We ran r²SCAN on an alpha-BiAsO₄(001) slab (O-terminated, with 2 O beneath) and found that its surface energy σ is 0.47 J m-2. We ran GGA-PBEsol on UCoGa [No. 189] ((0001)-plane biaxial strain: +1.6%) and found that its electronic density of states near the Fermi level (within about 0.2 eV) is 1.452 states/eV per atom, its spin polarization around the Fermi energy is 54.22 %, its highest spin moment of any atom is 1.096 Bohr magnetons, its total energy per atom referenced to zero strain is 4.412 meV per atom and its mean biaxial stress (tension positive) is 2.531 GPa. We ran PET-OMat-S (machine-learned potential) on LuMn6Se8 [Fm-3m] (+2% uniaxial strain along [111]) (remark: not the ground state) and found that its volume is 29.9 Å3/atom. We ran r²SCAN on CaLa₂Ru₆P₆ [No. 71] and found that its unsigned quadrupole coupling constant (QCC) of La is 32.3 MHz and its frequency of the uppermost La NQR line is 6.88 MHz. We ran r²SCAN on Cs₂Pb(NO₃)₂Cl₂ [No. 141] and found that its square root of the per-axis mean-square displacement (MSD) of Cs at 298 K is 0.193 Å, its square root of the per-axis mean-square displacement (MSD) of Pb at 298 K is 0.128 Å, its square root of the per-axis mean-square displacement (MSD) of N at 298 K is 0.148 Å, its square root of the per-axis mean-square displacement (MSD) of Cl at 298 K is 0.181 Å and its square root of the per-axis mean-square displacement (MSD) of O at 298 K is 0.182 Å. We ran r²SCAN on RbReO₄ [No. 88] and found that its conduction-band effective mass is 3.20 m0. When Ti9Te16 [P2/m] is calculated with r2SCAN+rVV10, the first-neighbor distance r(Ti–Te) is 2.72 Å. We ran r²SCAN on Ca₂AuAs [No. 225] and found that its bulk modulus B0 is 56 GPa.